Computed values

| formula | space group | functional | remark | result |
|---|---|---|---|---|
| tetragonal Cd1 Mg2 S4 Zn1 | I-42m, no. 121 | HSE06 | - | cell volume 361.9 Å³; number of formula units Z 2 |
| cubic NiAs2 | - | PBE | - | cell volume (12 atoms) 194.7 Å³ |
| triclinic F6 Ga2 K1 Rb1 | P1, no. 1 | r2SCAN | - | cell volume 180.8 Å³; number of formula units Z 1 |
| monoclinic Lu2 Se3 | C2/m, no. 12 | PET-OMAD-S (machine-learned potential) | - | cell volume 524.0 Å³; number of formula units Z 4 |
| monoclinic Ag5 Ir2 | C2/m, no. 12 | BLYP | - | cell volume (14 atoms) 250.8 Å³; volume per atom 17.92 Å³ |
| rhombohedral Ge3 O6 Sn1 | R3, no. 146 | r2SCAN+rVV10 | - | cell volume (hexagonal axes) 426.4 Å³; number of formula units Z 3; volume per atom 14.21 Å³ |
| orthorhombic Ge1 Se2 | Fdd2, no. 43 | r2SCAN+rVV10 | - | cell volume 2097 Å³; number of atoms in the cell 72; volume per atom 29.13 Å³ |
| Zr3Al2N | P4132 | r2SCAN | - | cell volume (Z = 4) 402.7 Å³; volume per atom 16.78 Å³ |
| Y3Co2B2N3 | I4/mmm | r2SCAN | - | cell volume (20 atoms) 238.0 Å³; volume per atom 11.90 Å³ |
| rhombohedral Fe3 Si6 Zn1 | R-3m, no. 166 | PBE | - | cell volume (hexagonal axes) 418.5 Å³; number of formula units Z 3; volume per atom 13.95 Å³ |
| cubic Laves phase YbAl2 | - | vdW-DF3-opt2 | - | cell volume 478.3 Å³; number of formula units Z 8 |
| chalcopyrite CuAlSe2 | I-42d, no. 122 | PET-OMAD-S (machine-learned potential) | - | cell volume (Z = 4) 340.7 Å³; volume per atom 21.29 Å³ |
| monoclinic Au10 In6 Zn1 | C2/m, no. 12 | r2SCAN | - | cell volume (Z = 2) 691.2 Å³; volume per atom 20.33 Å³ |
| triclinic Al1 As1 Cs2 Li1 P1 | P-1, no. 2 | r2SCAN+rVV10 | - | cell volume (Z = 2) 388.7 Å³ |
| tetragonal Ag1 Al1 Pd2 | P4/mmm, no. 123 | PBEsol | - | cell volume (Z = 1) 58.96 Å³ |
| rhombohedral B1 Be2 Br1 O3 | R32, no. 155 | PBE | - | cell volume (hexagonal axes, Z = 3) 287.9 Å³ |
| cubic Hg1 Lu2 Te4 | Fd-3m, no. 227 | r2SCAN+rVV10 | - | cell volume 1889 Å³; number of atoms in the cell 56 |
| tetragonal Cs1 Hf2 Te2 Ti1 | P4/mmm, no. 123 | r2SCAN+rVV10 | - | cell volume 156.8 Å³; number of formula units Z 1 |
| tetragonal Dy1 N2 Y1 | P4/mmm, no. 123 | r2SCAN | - | cell volume 58.52 Å³; number of formula units Z 1; volume per atom 14.63 Å³ |
| orthorhombic Nb1 Pd1 Ti1 Zr1 | Cmm2, no. 35 | PET-OMat-S (machine-learned potential) | - | cell volume 144.6 Å³; number of atoms in the cell 8 |
| cubic Ag1 Pd4 Y1 | F-43m, no. 216 | GAM | - | cell volume 450.9 Å³; number of atoms in the cell 24 |
| monoclinic Cu1 Eu2 H4 O12 S2 | P21/c, no. 14 | r2SCAN | - | cell volume (Z = 2) 466.2 Å³; volume per atom 11.10 Å³ |
| Ga2TeS4 | C2/m | r2SCAN+D3(BJ) | - | cell volume (14 atoms) 326.8 Å³ |
| orthorhombic Au4 Cu3 Fe1 | Pmmm, no. 47 | PET-OMat-S (machine-learned potential) | - | cell volume (8 atoms) 120.3 Å³ |
| LiV2H4 | C2/m | r2SCAN | - | cell volume (Z = 2) 110.0 Å³ |
| Y2TiInN | P4/mmm | SevenNet-0 (machine-learned potential) | - | cell volume 100.3 Å³; number of formula units Z 1 |
| chalcopyrite CuGaSe2 | - | SevenNet-0 (machine-learned potential) | - | cell volume 361.8 Å³; number of atoms in the cell 16 |
| rhombohedral Br1 N1 Ti1 | R-3m, no. 166 | SCAN+rVV10 | - | cell volume (hexagonal axes, 18 atoms) 290.5 Å³ |
| FePb4 | P4/mcc | r2SCAN | doubtful | cell volume (10 atoms) 275.5 Å³ |
| orthorhombic Fe1 Rb1 S2 | Immm, no. 71 | r2SCAN+rVV10 | - | cell volume 414.4 Å³; number of atoms in the cell 16 |
| monoclinic As3 Ge2 Sb1 Zn2 | C2, no. 5 | PBEsol | - | cell volume 380.6 Å³; number of atoms in the cell 16; volume per atom 23.79 Å³ |
| orthorhombic Li1 N1 | Immm, no. 71 | r2SCAN+rVV10 | - | cell volume 71.20 Å³; number of formula units Z 4 |